Computed values

* CdAsP (space group I2₁2₁2₁), temperature: 600, bands: hse06, carriers: holes, doping: 19: strained cells' levels (r2SCAN, without spin-orbit coupling) hole deformation potential Ξ_h 0.4 eV